Simulation summary

Zn3Co (I4/mmm, #139) by DFT (r2SCAN) -> enthalpy of formation 0.0 eV per atom
Ca2Mg2Zn15 (R-3m) by DFT (r2SCAN) -> Drude plasma frequency 5.14 eV, rms electron group velocity at E_F 7.35 ×10⁵ m/s, product of electrical resistivity ρ and carrier mean free path λ 14.6 ×10⁻¹⁶ Ω m², ħω_p,min 4.88 eV, largest principal value of ω_p 5.26 eV, figure of merit ρλ along the optimal transport axis 14.2 ×10⁻¹⁶ Ω m²
SnRbF3 (Pmmn, #59) by r²SCAN+rVV10 -> E above hull 17 meV per atom, cohesive energy (E_coh) 4.12 eV per atom, density 4.19 g/cm³, ΔH_f (incl. SOC) -2.723 eV per atom
Cd2SeTe (P4/nmm, #129) by DFT (r2SCAN) -> electronic density of states near the Fermi level (within about 0.2 eV) 0.218 states/eV per atom
KAgZnCl5 (C2/c) by r²SCAN+rVV10 -> m_h* at 9° from [10−1] 0.60 m₀, m_h* at 14° from [101] 3.4 m₀, hole effective mass along b 7.4 m₀
LiMoO2 (R-3m), at 300 K by r²SCAN+U -> lattice contribution to the thermal conductivity along a within one grain of size 100 nm 6.9 W/(m K), intragrain lattice thermal conductivity along b for a grain size of 100 nm 6.9 W/(m K), κ_L along c in a single 100 nm grain 3.1 W/(m K)
Pd5FeSb (P4/mmm, #123) by PBEsol+DMFT -> largest lasting magnetic moment of any d shell in the paramagnetic regime 3.058 μB, largest equal-time local magnetic moment of any d shell 3.150 μB
BaSm2S4 (Pnma) by r²SCAN+rVV10 -> vibrational Helmholtz free energy at 50 K 31 meV per atom, vibrational Helmholtz free energy at 100 K 27 meV per atom, vibrational Helmholtz free energy at 200 K 7 meV per atom, vibrational Helmholtz free energy at 298 K -23 meV per atom, vibrational Helmholtz free energy at 600 K -159 meV per atom, vibrational Helmholtz free energy at 1000 K -399 meV per atom
non-crystalline Si4N2O5, Co_Si, mean across sites by hybrid DFT (HSE06) (remark: this method failed its lab check in oxides; a learned potential made the glass; HSE06 spreads holes too much in silica) -> (−/0) thermodynamic transition level above the valence band edge 1.05 eV, (−/0) thermodynamic transition level below the conduction band edge 4.40 eV, (2−/−) thermodynamic transition level above the valence band edge 3.19 eV, (2−/−) thermodynamic transition level below the conduction band edge 2.27 eV
Cd4Te3Se (P-43m), (100) surface, ending in half a plane of Cd over 2 Te, from the bulk band edges by hybrid DFT (HSE06) -> surface ionisation energy 5.6 eV
Pd2B (Pnnm) by DFT (LDA) -> electronic density of states near the Fermi level (within about 0.4 eV) 0.274 states/eV per atom
C14H20CoCuN4O12 (P-1, #2) by r²SCAN+rVV10 -> elastic tensor component C24 1.6 GPa, elastic tensor component C25 3.7 GPa, elastic tensor component C26 8.6 GPa, elastic tensor component C34 -5.8 GPa, elastic tensor component C35 6.6 GPa, elastic tensor component C36 -2.2 GPa
α-SnS (Pnma, #62), Se_S, 1 of 16 replaced by DFT (r2SCAN) -> theoretical width of the largest electronic gap close to E_F 1.163 eV, theoretical HOMO-LUMO gap 1.163 eV [lab value: undoped SnS (orthorhombic, Pnma): band gap 1.1 eV (approximate)]
Ir2SrAs2 (I4/mmm, #139) by DFT (r2SCAN) -> enthalpy of formation -0.6 eV per atom
Sm6NiBr10 (P-1) by r²SCAN+rVV10 -> V/N 32 A^3/atom
Ga2Mn2Se5 (P-3m1, #164) by HSEsol (remark: not the ground state) -> largest on-site spin moment 4.595 μB
GaNi7Sb2As2 (I4/mmm, #139) by DFT (r2SCAN) -> ρλ figure of merit along the worst transport axis 64.8 ×10⁻¹⁶ Ω m²
Bi2Sc2K2Se (I4/mmm, #139) by r²SCAN+rVV10 -> main component V_zz of the EFG tensor at Se -0.37 ×10²¹ V/m², electric field gradient asymmetry η at the selenium nucleus 0.00
C6Cl2N4S2 (P2_1/c, #14), under an applied pressure of 4 GPa by HSE06+D3 -> effective mass of electrons 1.33 m₀
B(11-20) [R-3m] covered by TiCoSb(110) [F-43m] by r²SCAN+rVV10 with HSE06 band edges -> valence band lineup (film measured from the substrate) -0.766 eV, conduction band lineup (film measured from the substrate) -1.42 eV
NpKO3 (Pnma, #62) by DFT (r2SCAN) -> electron effective mass along [010] 2.2 m₀, electron effective mass along a 3.4 m₀, m_e* along c 3.7 m₀
C12H13N2O8V (P-1) by r²SCAN+rVV10 -> effective mass of electrons 5.60 m₀
Ba2GeO2S2 (P2_1/m, #11), p-type conduction by r²SCAN with spin–orbit coupling -> Seebeck coefficient S at T = 600 K and doping concentration 1e+18 cm⁻³ 688 μV/K, Seebeck coefficient S at T = 600 K and doping concentration 1e+19 cm⁻³ 490 μV/K, Seebeck coefficient S at T = 600 K and doping concentration 1e+20 cm⁻³ 291 μV/K, Seebeck coefficient S at T = 600 K and doping concentration 1e+21 cm⁻³ 95 μV/K
LaTl2KCl6 (P2_1/c, #14) by r²SCAN+rVV10 -> n(K 3p) per atom summed over filled states 6.0, normalized first moment of the occupied K 3p projected density of states about the VBM -11.58 eV, n(Tl 6s) per atom summed over filled states 1.9, normalized first moment of the occupied Tl 6s projected density of states about the VBM -2.80 eV, n(Tl 6p) per atom summed over filled states 0.7, n(La 5d) per atom summed over filled states 1.5